Simulation summary

gallium iron oxide (GaFeO3) (space group Pm-3m) was studied in SevenNet-0 (machine-learned potential), where its cell volume V (5 atoms) equals 55.67 Å³.
Within DFT (PBEsol), intermetallic Pt2Cu5Ni (space group I4/mmm) is found to have a conventional cell volume (16 atoms) of 195.2 Å³.
Within DFT (r2SCAN), MgSeO4 (space group Pnma) is found to have a unit cell volume of 298.3 Å³ and a number of atoms in the cell of 24.
Within PET-OMat-S (machine-learned potential), cesium lead bismuth chloride (CsPbBiCl6) (space group P312) is found to have a cell volume V of 365.7 Å³ and a number of atoms in the cell of 9.
hafnium vanadium silicide (HfVSi) (space group P4/nmm) was studied in DFT (PBEsol), where its unit cell volume equals 93.25 Å³ and its number of formula units Z equals 2.
Within r2SCAN+rVV10, cesium lead plutonium iodide (CsPbPuI6) (space group P312) is found to have a unit cell volume (9 atoms) of 456.0 Å³.
Within PET-OMat-S (machine-learned potential), NiAl2 (space group C2/m) is found to have a unit cell volume of 161.5 Å³ and a number of atoms in the cell of 12.
Within DFT (r2SCAN), neodymium rhodium silicide (Nd3Rh3Si) (space group C2/m) is found to have a volume of the conventional unit cell (28 atoms) of 611.0 Å³.
Within DFT (r2SCAN), TiAl3-type TaPt3 is found to have a conventional cell volume (Z = 2) of 124.7 Å³.
In2GaAs2Sb (space group Imm2) was studied in MACE-MPA-0 (machine-learned potential), where its volume of the conventional unit cell (12 atoms) equals 357.7 Å³.
Within SevenNet-l3i5 (machine-learned potential), intermetallic ScHfIr2 (space group P4/mmm) is found to have a unit cell volume of 69.89 Å³ and a number of formula units Z of 1.
ZnCd5Se2Te4 (space group P3m1) was studied in Stillinger-Weber (force field), where its cell volume V (12 atoms) equals 370.3 Å³.
barium strontium titanium oxide (Ba5SrTiO8) (space group Immm) was studied in rigid-ion Morse (force field), where its unit cell volume equals 598.8 Å³ and its number of atoms in the cell equals 30.
Within DFT (r2SCAN), Ti3Ni4Ge2Sn2 (space group Immm) is found to have a unit cell volume (Z = 2) of 335.6 Å³ and a volume per atom of 15.26 Å³.
Within DFT (LDA), cadmium zinc telluride (Cd2ZnTe3) (space group P3m1) is found to have a unit cell volume (12 atoms) of 367.2 Å³.
intermetallic Ti3NbIr4Co4 (space group Imm2) was studied in DFT (r2SCAN), where its unit cell volume (Z = 2) equals 317.1 Å³.